With r²SCAN+rVV10, we obtain for P63/mmc Al5C3N(0001) on P42/mnm SnO2(101) a work per unit area to separate the interface into two free surfaces of 1.74 J/m^2, a shortest interatomic distance across the interface of 1.84 angstrom and an interface dipole barrier of -1.53 eV.
Calculations on a tetragonal VNi3(101)/orthorhombic PtSi(101) junction with r²SCAN+rVV10 yield a work per unit area to separate the interface into two free surfaces of 5.28 J/m^2, a shortest interatomic distance across the interface of 2.16 angstrom and a contact potential difference Φ(VNi3) − Φ(PtSi) of -0.471 eV.
Calculations on Ibam Ba2ZnBi2(010) on Fm-3m PbTe(100) with r²SCAN+rVV10 yield a work per unit area to separate the interface into two free surfaces of 0.61 J/m^2 and a shortest interatomic distance across the interface of 3.28 angstrom.
Calculations on a fcc Pt(111)/tetragonal Zr2Ni(110) junction with r²SCAN+rVV10 yield a work per unit area to separate the interface into two free surfaces of 5.91 J/m^2, a shortest interatomic distance across the interface of 2.57 angstrom and a contact potential difference Φ(Pt) − Φ(Zr2Ni) of 2.20 eV.
Calculations on a fcc Th(100)/cubic HfC(100) junction with r²SCAN+rVV10 yield a work per unit area to separate the interface into two free surfaces of 2.32 J/m^2, a shortest interatomic distance across the interface of 2.59 angstrom and a contact potential difference Φ(Th) − Φ(HfC) of -0.780 eV.
With r²SCAN+rVV10, we obtain for a tetragonal Sn(101)/WC-type ZrTe(11-20) junction a work per unit area to separate the interface into two free surfaces of 1.36 J/m^2, a shortest interatomic distance across the interface of 2.86 angstrom and a contact potential difference Φ(Sn) − Φ(ZrTe) of 0.485 eV.
With r²SCAN+rVV10, we obtain for a defect chalcopyrite ZnAl2Se4(100)/palmierite-type Ba3P2O8(01-15) junction a work per unit area to separate the interface into two free surfaces of 0.28 J/m^2, a shortest interatomic distance across the interface of 3.09 angstrom and an interface dipole barrier of -0.36 eV.
With r²SCAN+rVV10, we obtain for a hexagonal Zr3Al3C5(0001)/fcc Au(110) junction, lattice match 3 a work per unit area to separate the interface into two free surfaces of 2.85 J/m^2, a shortest interatomic distance across the interface of 2.50 angstrom and a contact potential difference Φ(Zr3Al3C5) − Φ(Au) of -2.19 eV.
With r²SCAN+rVV10, we obtain for Fm-3m Pd(110) on F-43m LiZnP(110) (remark: this method failed a lab check: work of separation) a work per unit area to separate the interface into two free surfaces of 2.71 J/m^2.
Calculations on P4/nmm ZrSiSe(001) on R3m Sb2TeSe2(0001) with r²SCAN+rVV10 (remark: this method failed a lab check: work of separation) yield a work per unit area to separate the interface into two free surfaces of 0.339 J/m^2.
Calculations on a C15 YRh2(110)/cubic GaN(110) junction with r²SCAN+rVV10 (remark: this method failed a lab check: work of separation) yield a work per unit area to separate the interface into two free surfaces of 2.88 J/m^2.
With r²SCAN+rVV10, we obtain for a rhombohedral Al2O3(0001)/cubic InP(111)B junction a work per unit area to separate the interface into two free surfaces of 1.14 J/m^2, a shortest interatomic distance across the interface of 2.11 angstrom and an interface dipole barrier of 0.273 eV.
With r²SCAN+rVV10, we obtain for a bcc K(100)/rock-salt MgO(100) junction (remark: this method failed a lab check: work of separation) a work per unit area to separate the interface into two free surfaces of 0.200 J/m^2.
With r²SCAN+rVV10, we obtain for Pb(111)/TiAl-terminated Ti3AlN(001) (antiperovskite type) a reversible work per unit area to separate the interface into two free surfaces of 1.73 J/m^2, an interfacial work of adhesion (bounded above by 2γ of the metal) of 0.93 J/m^2, an equilibrium contact angle of 0 deg and an interfacial distance of 2.40 angstrom.
With r²SCAN+rVV10, we obtain for a monoclinic Bi2Se3O10(110)/tetragonal Ga2AsP(100) [zincblende (110)] junction a work per unit area to separate the interface into two free surfaces of 0.48 J/m^2, a shortest interatomic distance across the interface of 1.95 angstrom and an interface dipole barrier of 0.04 eV.
With r²SCAN+rVV10, we obtain for a cubic Nb3Pt(100)/orthorhombic Y3TaO7(010) junction (remark: this method failed a lab check: work of separation) a work per unit area to separate the interface into two free surfaces of 2.39 J/m^2.
With r²SCAN+rVV10, we obtain for Ni(111)/Sn-terminated Zr2SnC(0001) (211 MAX type) (remark: this method failed its lab check) a reversible work per unit area to separate the interface into two free surfaces of 3.30 J/m^2, an interfacial work of adhesion (bounded above by 2γ of the metal) of 3.30 J/m^2 and an equilibrium contact angle of 70 deg.
Calculations on a bcc Li(110)/monoclinic Pd5B2(100) junction, lattice match 2 with r²SCAN+rVV10 yield a work per unit area to separate the interface into two free surfaces of 2.77 J/m^2, a shortest interatomic distance across the interface of 2.40 angstrom and a contact potential difference Φ(Li) − Φ(Pd5B2) of -1.20 eV.
Calculations on Zn(0001)/Zr-terminated ZrB2(0001) (aluminium diboride type) with r²SCAN+rVV10 yield a reversible work per unit area to separate the interface into two free surfaces of 3.35 J/m^2, an interfacial work of adhesion (bounded above by 2γ of the metal) of 1.15 J/m^2, an equilibrium contact angle of 0 deg and an interfacial distance of 2.24 angstrom.
Calculations on CoAl(110)/Pt2Si(112) (ThH2 type) with r²SCAN+rVV10 (remark: this method failed its lab check) yield a reversible work per unit area to separate the interface into two free surfaces of 3.71 J/m^2, an interfacial work of adhesion (bounded above by 2γ of the metal) of 3.71 J/m^2 and an equilibrium contact angle of 67 deg.
With r²SCAN+rVV10, we obtain for bilayer TiCl3 (group 151) an energy per unit area required to separate the layers of 0.186 J/m^2, an in-plane interlayer spring constant per unit area (k∥) of 9.6 GPa/nm and an interlayer distance between facing atomic planes of 3.073 angstrom.
With r²SCAN+rVV10, we obtain for a tetragonal Ta2Ni(101)/cubic CsPbF3(100) junction (remark: this method failed a lab check: work of separation) a work per unit area to separate the interface into two free surfaces of 1.98 J/m^2.
Calculations on an orthorhombic BaZnOS(010)/scheelite-type CaZnF4(101) junction with r²SCAN+rVV10 yield a work per unit area to separate the interface into two free surfaces of 0.77 J/m^2, a shortest interatomic distance across the interface of 2.33 angstrom and an interface dipole barrier of 0.37 eV.
Calculations on Sn(100)/LiTaO3(10−10) (lithium niobate type) with r²SCAN+rVV10 (remark: this method failed a lab check: a work of adhesion's change between two substrates) yield a reversible work per unit area to separate the interface into two free surfaces of 0.44 J/m^2, an interfacial work of adhesion (bounded above by 2γ of the metal) of 0.44 J/m^2 and an equilibrium contact angle of 105 deg.